Q: What does r2SCAN+rVV10 give for hexagonal CuScO2 (11-20) with a CsCl-type ThTe (110) overlayer (remark: this method failed a lab check: work of separation)?
A: The work of separation is 1.57 J/m².

Task: estimate the r2SCAN with HSE06 band edges result for MoSi2 on Ga2AsP(001) (remark: this method failed a lab check: a barrier's change between two contacts on one III–V crystal; this method failed a lab check: a barrier's change between two nitrides or other such compounds on Si or Ge).
Answer: Ec − EF at the interface 1.13 eV and EF − Ev at the interface 0.67 eV

Task: estimate the DFT (r2SCAN) result for the (010) surface plane of ZnP4O11 (zinc ultraphosphate) [P-1] (terminated by a half-occupied layer of O over O, a half-occupied layer of O and P2O2).
Answer: energy of filled surface states above the top of the valence band 1.16 eV and tensile surface stress τ averaged over in-plane directions 0.4 N/m

Task: estimate the r2SCAN with spin–orbit coupling result for LaFeC2 [Cc].
Answer: magnetocrystalline anisotropy constant 0.18 MJ/m³ and magnetic anisotropy energy (MAE) 0.064 meV per magnetic atom

Q: What does rVV10 give for C3ClN [P21/m] (remark: without LO-TO splitting)?
A: The highest Γ-point phonon frequency is 2241 cm^-1.

Task: estimate the DFT (r2SCAN) result for Ca2ZnSnO5 [Cmc21] (temperature: 600 K).
Answer: frequency at which the normalised accumulated lattice thermal conductivity reaches 50% 90 cm^-1 and frequency at which the normalised accumulated lattice thermal conductivity reaches 90% 261 cm^-1

Task: estimate the DFT (r2SCAN) result for V2Pd9Ga [P4/mmm].
Answer: D(EF) 0.57 per eV per atom

Task: estimate the DFT-PBEsol result for ZrTiMn2Co2 [P-4m2].
Answer: lattice constant a 4.770 Å, unit cell dimension c 6.760 Å, density ρ 7.920 g/cm3 and average distance from each atom to its closest neighbor 2.508 Å

Task: estimate the DFT (r2SCAN) result for ThRh4Zn3 [R-3m].
Answer: bulk modulus K 155 GPa

Task: estimate the DFT (r2SCAN) result for SrCaFe2O4 [I4/mmm].
Answer: calculated band gap Eg 0.00 eV

Task: estimate the r2SCAN+U result for Sr3CrTa2O9 [P-3m1].
Answer: log-log slope of magnetic moment versus volume 0.38 and bulk modulus B 185 GPa

Q: What does DFT-PBEsol give for CdZn4Al2 [C2/m]?
A: The lowest ω_opt(Γ) (< 0 if imaginary) is 40.16 cm^-1, the electron-phonon coupling constant λ is 0.689 and the electronic MFP λe (T = 300 K) is 8.398 nm.

Task: estimate the DFT (r2SCAN) result for Co2NiAl [P4/mmm] (at 6 GPa) (remark: without LO-TO splitting).
Answer: highest Γ-point phonon frequency 374 cm^-1

Q: What does DFT-PBEsol give for LiTaSe3 [R3c] (remark: without LO-TO splitting)?
A: The highest Γ-point phonon frequency is 313 cm^-1.

Task: estimate the DFT (r2SCAN) result for YBi7Ti6O24 [P1].
Answer: ⟨V_Bader⟩(Y) 12.0 Å^3, ⟨V_Bader⟩(Bi) 17.8 Å^3, ⟨V_Bader⟩(Ti) 7.1 Å^3 and ⟨V_Bader⟩(O) 12.8 Å^3

Q: What does PET-MAD-S 1.6+D3(BJ) (machine-learned potential) give for Zr2TiSn2Se10 [P3m1]?
A: The polycrystalline shear modulus in the Voigt-Reuss-Hill approximation is 21.54 GPa, the Young's modulus (Voigt–Reuss–Hill average) is 53.95 GPa, the elastic stiffness c11 is 112.0 GPa, the elastic stiffness c12 is 27.68 GPa, the elastic stiffness c13 is 12.58 GPa and the elastic stiffness c33 is 40.91 GPa.

Task: estimate the DFT (r2SCAN) result for Pd5Si3 [Amm2].
Answer: bulk modulus K 158 GPa

Q: What does r2SCAN+rVV10 give for Am2OI3 [C2/m]?
A: The total magnetic moment per atom is 2.17 μB/atom.

Q: What does hybrid DFT (HSE06) give for HgIr2O6 [C2/m]?
A: The calculated band gap Eg is 0.94 eV.

Q: What does DFT (r2SCAN) give for HfTiZn6 [P-6m2]?
A: The bare plasma frequency ωpl is 4.03 eV, the Fermi velocity vF (rms) is 4.25 ×10⁵ m/s, the ρλ is 14.6 ×10⁻¹⁶ Ω m², the smallest principal plasma frequency is 3.88 eV, the largest principal plasma frequency is 4.11 eV and the ρ × λ (best axis) is 14.5 ×10⁻¹⁶ Ω m².

Task: estimate the HSE06 with spin–orbit coupling result for p-type carriers in chalcopyrite cadmium tin diphosphide [I-42d].
Answer: Seebeck coefficient S at T = 900 K and doping concentration 1e+18 cm⁻³ 668 uV/K, Seebeck coefficient S at T = 900 K and doping concentration 1e+19 cm⁻³ 471 uV/K, Seebeck coefficient S at T = 900 K and doping concentration 1e+20 cm⁻³ 281 uV/K and Seebeck coefficient S at T = 900 K and doping concentration 1e+21 cm⁻³ 120 uV/K

Q: What does LAK give for HfZr2SiC4 [P3m1] (remark: doubtful: it includes the strain energy of another functional's geometry)?
A: The formation energy from the elements is -0.23 eV per atom.

Task: estimate the r2SCAN+U result for Sr3Cr2NbO9 [P-3m1].
Answer: E(VB) − E(VB−1) in the spin channel of the valence-band maximum 0.03 eV

Task: estimate the hybrid DFT (HSE06) result for YTaAs [I4/mmm] (+2.25% isotropic strain within the (001) plane).
Answer: volume 20.9 A^3/atom

Task: estimate the MACE-MPA-0 (machine-learned potential) result for MnFe3B4 [C2/m].
Answer: polycrystalline shear modulus in the Voigt-Reuss-Hill approximation 176.1 GPa, Young's modulus (Voigt–Reuss–Hill average) 416.0 GPa, max. Γ phonon freq. (computed cell) 728.6 cm^-1, energy difference ΔE with respect to the Pmm2 ordered configuration 0.143 meV atom⁻¹, Poisson's ratio from the Hill-averaged bulk and shear moduli 0.181 and isotropic aggregate VP 7.993 km s⁻¹

Q: What does DFT (r2SCAN) give for Zr5TiSn2 [I4/mmm]?
A: The lattice constant a is 6.231 Å, the unit cell dimension c is 8.902 Å, the density ρ is 7.123 g/cm3, the average distance from each atom to its closest neighbor is 3.116 Å and the mean nearest-neighbour (NN) distance of zirconium for a coordination number of 12 is 3.126 Å.

Task: estimate the r2SCAN+rVV10 result for C9H7I2Mo [P-1].
Answer: elastic modulus c24 0.9 GPa, elastic modulus c25 -2.2 GPa, elastic modulus c26 0.9 GPa, elastic modulus c34 5.0 GPa, elastic modulus c35 -0.9 GPa and elastic modulus c36 -1.5 GPa

Q: What does DFT (r2SCAN) give for HfAuGa [P-6m2]?
A: The ħω_p is 2.4 eV, the Fermi-surface rms of the electron group velocity is 0.34 ×10⁶ m/s, the Allen–Dynes logarithmically averaged phonon energy is 11 meV, the coupling-weighted RMS phonon energy is 13 meV, the λ⟨ω²⟩ is 56 meV² and the energy below which phonons contribute 50% of the EPC constant λ is 11 meV.

Task: estimate the DFT (r2SCAN) result for the SrCaFeTaO6 (010) surface [P21].
Answer: surface energy σ 1.31 J/m²

Task: estimate the DFT (r2SCAN) result for Ag3GaBr2F6 [C2/m].
Answer: worst-axis resistivity scaling figure of merit ρ0 × λ 403 ×10⁻¹⁶ Ω m²

Task: estimate the r2SCAN+U result for SrCaNp2O8 [C2/m].
Answer: total magnetic moment per atom 0.00 μB/atom

Q: What does r2SCAN with spin–orbit coupling give for AgCu2SbS4 [I-42m] (remark: The undoped crystal's own electrons and holes change the coefficient by 10 μV/K or more up to 10¹⁹ per cm³ at 300 K, up to 10²⁰ at 600 K and up to 10²⁰ at 900 K, and the second set's often at heavier doping and lower temperature too. Those values, of which some even have their sign reversed, hang on the gap, and on giving electrons and holes the same relaxation time. r2SCAN usually makes a gap too narrow. HSE06 gives these bands a gap of 0.72 eV)?
A: The intrinsic σ/τ at 300 K is 0.48 ×10¹⁸ per Ω m s, the intrinsic σ/τ at 600 K is 1.5 ×10¹⁸ per Ω m s and the intrinsic σ/τ at 900 K is 3.4 ×10¹⁸ per Ω m s.